Simulation summary

WC predicts that PtCu [C2] has an enthalpy of formation of -0.10 eV per atom.
PBEsol+DMFT gives molybdenum mononitride [No. 160] a largest paramagnetic-state d-shell local moment at long times of 0.131 Bohr magnetons, a maximum equal-time d-shell moment of 1.661 Bohr magnetons and a quasiparticle mass enhancement of 1.123.
r²SCAN predicts that Ca4As2S [No. 122] (at T = 600 K) has a κ_L ∥ a (within one 100 nm grain) of 0.98 W/(m K), a lattice thermal conductivity κ_L of an individual 100 nm crystallite along the b axis of 0.98 W/(m K) and a lattice thermal conductivity along the c axis within a single 100 nm grain of 1.2 W/(m K).
GGA-PBEsol gives In4Bi3Se [No. 121] a Debye temperature (elastic) of 121.8 K.
r2SCAN+rVV10 predicts that Ba6PdP2 [C2/m] has an average Bader volume of Ba of 45.7 Å^3, an average Bader volume of Pd of 45.2 Å^3 and an average Bader volume of P of 44.1 Å^3.
Boltzmann equation in PET-MAD, on a structure that the potential relaxed and DFT didn't gives BeAl2GeN4 [No. 31] (temperature: 300) an off-diagonal share of the lattice thermal conductivity at 300 K in an MLIP-based BTE calculation of 0.25 %, a 4ph share of the total scattering rate of heat-carrying phonons at 300 K (phonon BTE with an ML potential) of 1.4 %, a thermal-conductivity-weighted median phonon mean free path at 300 K from the BTE with a machine-learning interatomic potential of 234.4 nm, a κ_L along a at 300 K (MLIP, BTE) of 75.64 W/(m K), a lattice contribution to the thermal conductivity along b at 300 K (Boltzmann transport, ML interatomic potential) of 73.81 W/(m K) and a c-axis κ_lat at 300 K from Boltzmann transport with a machine-learned force field of 64.61 W/(m K).
r2SCAN+rVV10 with HSE06 band edges gives 2H-AgAlO2(10-10) with a hexagonal PtSn(10-10) overlayer (remark: this method failed a lab check: a barrier's change between two metals on one substrate) a Schottky barrier to the conduction band of 0.489 eV and a Schottky barrier to the valence band of 2.39 eV.
r2SCAN with HSE06 band edges predicts that Sb_Sn in K2Sn(NH2)6 [No. 148] (chemical potentials set by the host's decomposition products) has an energy of formation for net charge +1 with the electron chemical potential at the VBM of -0.80 eV and an energy of formation for net charge -1 with the electron chemical potential at the VBM of 5.62 eV.
r²SCAN predicts that LaAuOTe [No. 129] has an average electron effective mass of 0.30 m0.
r2SCAN+rVV10 gives cubic V3Sb(100)/cubic C(100) a minimum distance across the interface d_min of 2.20 angstrom and an interface dipole potential step ΔV of -1.32 eV.
DFT-LDA predicts that ScTiCu4Al2 [No. 123] has a N(E) within ~0.2 eV of E_F of 0.303 states/eV per atom.
r²SCAN predicts that ZrNbAl2 [No. 123] has a ⟨q_Bader⟩(Zr) of 0.98 e, a ⟨q_Bader⟩(Nb) of -0.12 e and a ⟨q_Bader⟩(Al) of -0.43 e.
r2SCAN with HSE06 band edges gives SiO2 with a PdTa overlayer (remark: a learned potential made the glass; doubtful) a Schottky barrier to the valence band of 4.862 eV.
r²SCAN predicts that Y5Cu2In [No. 140] has an Y 4d projected DOS at the Fermi level (states/eV per Y atom) of 1.23, a Cu 3d projected DOS at the Fermi level (states/eV per Cu atom) of 0.088, an In 5s projected DOS at the Fermi level (states/eV per In atom) of 0.039 and an In 5p projected DOS at the Fermi level (states/eV per In atom) of 0.66.
r2SCAN-L gives AlGa3P2As2 [R3m] a calculated minimum direct energy gap of 1.337 eV.
r2SCAN+rVV10 with HSE06 band edges predicts that H_i in ordered Ba1.5Sr1.5SbN [No. 194] has an E(-/+) - E_VBM of 1.14 eV.